Computed values

When an O dopant on a C site in 4H-silicon carbide (site 2b at 1/3 2/3 0.44, in the growth that favours it most) is calculated with r²SCAN with HSE06 band edges (remark: further charges may be stable), the formation energy with Fermi level at valence band top (charge +2) is -0.58 eV, the formation energy with Fermi level at valence band top (charge +1) is 1.58 eV and the formation energy with Fermi level at valence band top (charge 0) is 4.23 eV.
We ran DFT-PBEsol on CsAg2CeCl6 [R3] and found that its volume is 27.9 Å³ per atom.
When Ca3MgTe4 [Cmmm] is calculated with r²SCAN+rVV10, the electron mass (along a) is 0.36 m_e, the electron mass (along c) is 0.38 m_e and the electron mass (along b) is 0.56 m_e.
When cubic CsFeO2 is calculated with r²SCAN+U shifted to the HSE06 gap, the refractive index at long wavelengths is 1.87, the electronic permittivity is 3.49, the refractive index at 589 nm is 1.92, the Abbe number is 24, the onset of direct absorption at 1 per μm is 5.07 eV and the calculated onset above band gap is 0.09 eV.
We ran r²SCAN+rVV10 on C7H10ClN [Pca21] and found that its energy above hull is 123 meV/atom, its cohesive energy is 4.59 eV/atom and its density is 1.36 g/cm³.
We ran DFT-PBEsol on RbLiTeBr6 [P312] and found that its volume is 35.7 Å³ per atom.
When hole transport in thortveitite (scandium disilicate) is calculated with HSE06 + spin-orbit coupling, the Seebeck coefficient at 900 K (doping 1e+18 per cm³) is 855 μV/K, the Seebeck coefficient at 900 K (doping 1e+19 per cm³) is 656 μV/K, the Seebeck coefficient at 900 K (doping 1e+20 per cm³) is 458 μV/K and the Seebeck coefficient at 900 K (doping 1e+21 per cm³) is 263 μV/K.
We ran r²SCAN+U on SrNiCoF6 [P-31c] and found that its Curie temperature is 2.6 K, its mean field temperature is 7.2 K, its Curie Weiss temperature is 6.6 K and its magnon bandwidth is 3.1 meV.
When the KTl3F4(111) surface [P4/nmm] is calculated with r²SCAN+rVV10, the surface energy is 0.28 J/m².
When YNi2Ge [R-3m] is calculated with DFT-r2SCAN, the unscreened plasma energy of free electrons is 5.67 eV, the least unscreened plasma energy over polarisations is 4.14 eV, the lowest plasmon is 14.37 eV, the plasmonic quality −ε1/ε2 at 633 nm is 0.47, the sunlight absorbed by an opaque piece is 38 % and the daylight through a 10 nm film is 37 %.
We ran DFT-r2SCAN on Sr3Pd3In8 [Immm] and found that its states at the Fermi level per eV per atom of its element (Sr 4d) is 0.31, its states at the Fermi level per eV per atom of its element (Pd 4d) is 0.13, its states at the Fermi level per eV per atom of its element (In 5s) is 0.035 and its states at the Fermi level per eV per atom of its element (In 5p) is 0.32.
We ran DFT-r2SCAN on YMgAgIn [F-43m] and found that its plasma frequency is 5.20 eV, its rms Fermi velocity is 8.64 ×10⁵ m/s and its resistivity times mean free path is 15.8 ×10⁻¹⁶ Ω m².
We ran DFT-r2SCAN on GeSb12O20 [I23] (remark: without LO-TO splitting) and found that its highest zone-center phonon frequency is 705 cm⁻¹.
When RuSn2 [I4/mcm] (-0.8% biaxial strain in the (100) plane) is calculated with PET-OMat-S (machine-learned potential) (remark: without LO-TO splitting), the highest zone-center phonon frequency is 221 cm⁻¹.
When SiGe [C2/c] is calculated with DFT-HSE06, the lattice constant a is 7.853 Å, the lattice constant b is 7.854 Å, the lattice constant c is 6.798 Å, the density is 3.906 g/cm³, the mean distance to the nearest neighbour is 2.381 Å and the β of the conventional cell is 125.2 °.
We ran DFT-r2SCAN on the Sr5Nb4O15(01-11) surface [P-3c1] (terminated by SrO2 (out of SrO3), with SrO, O (out of SrO3) and O beneath, from the bulk band edges) and found that its surface ionization energy is 5.34 eV.
When CaLa2F8 [C2/m] is calculated with DFT-r2SCAN, the isochoric specific heat at 298 K is 0.517 J/(g K).
When a ZnRh2O4(110)/cubic C(110) stack is calculated with r²SCAN+rVV10, the shortest distance across is 1.40 Å.
We ran r²SCAN+rVV10 on (C6H10O4N2)Cl2 [P-1] and found that its electrons per atom (filled shells, C 2p) is 2.3, its band centre from the valence band top (filled shells, C 2p) is -6.04 eV, its electrons per atom (filled shells, H 1s) is 0.4, its band centre from the valence band top (filled shells, H 1s) is -8.62 eV, its electrons per atom (filled shells, O 2p) is 4.5 and its band centre from the valence band top (filled shells, O 2p) is -5.54 eV.
We ran DFT-r2SCAN on SnIrS [P2_1/c] and found that its mean on site force constant (Sn) is 205 N/m, its mean on site force constant (Ir) is 241 N/m and its mean on site force constant (S) is 153 N/m.
We ran DFT-r2SCAN on CuAg5 [P4/mmm] and found that its net magnetic moment is 0.00 μB per atom.
When PbZnSe2 [Pmn2_1] is calculated with DFT-PBEsol, the hole mass (harmonic mean over directions) is 0.587 m_e, the shear modulus (Hill average) is 8.95 GPa, the Young's modulus (Hill average) is 24.05 GPa, the Poisson's ratio (Hill average) is 0.343 and the longitudinal speed of sound in a polycrystal is 2.364 km/s.
We ran r²SCAN shifted to the HSE06 gap on Ba3P4O13 [P1] and found that its refractive index at 589 nm (at 34° from c) is 1.63, its refractive index at 589 nm (at 27° from a) is 1.64 and its refractive index at 589 nm (at 45° from b) is 1.64.
We ran r²SCAN + spin-orbit coupling on BaMnMo2O8 [R-3] and found that its magnetic anisotropy constant is 0.041 MJ/m³ and its magnetic anisotropy energy is 0.045 meV per magnetic atom.
When the (11-20) surface of Nb2CN [P3m1] (7.7 Å film) is calculated with PET-OMAD-S (machine-learned potential), the surface energy is 2.60 J/m².
We ran DFT-r2SCAN on La2CuGe6 [Amm2] and found that its width of hyperbolic range is 0.00 eV and its mean interband ε2 from 800 to 2500 nm is 46.
When Ti5TaO12 [C2/m] is calculated with r²SCAN+U (remark: has imaginary modes; without LO-TO splitting), the highest zone-center phonon frequency is 823 cm⁻¹.
We ran DFT-r2SCAN on Tl2CuCdScTe4 [R3m] (temperature: 300) and found that its lattice thermal conductivity along c at 300 K by the Boltzmann equation in r2SCAN is 0.27 W/(m K).
We ran r²SCAN+U on Li2CoSi2O6 [Fdd2] and found that its formation energy is -2.62 eV per atom.
We ran DFT-r2SCAN on BaCuGa6 [P4/mmm] and found that its permittivity at 633 nm (ε1) is -2.6 and its permittivity at 633 nm (ε2) is 21.
We ran DFT-PBEsol on CsNa2NbSe4 [I-42m] and found that its shear modulus (Hill average) is 5.70 GPa, its Young's modulus (Hill average) is 15.53 GPa, its elastic constant C11 is 37.82 GPa, its elastic constant C12 is 17.34 GPa and its elastic constant C13 is 10.68 GPa.
We ran rev-vdW-DF2 on K2Zr3Te4 [R3m] and found that its exfoliation energy is 31.1 meV/Å².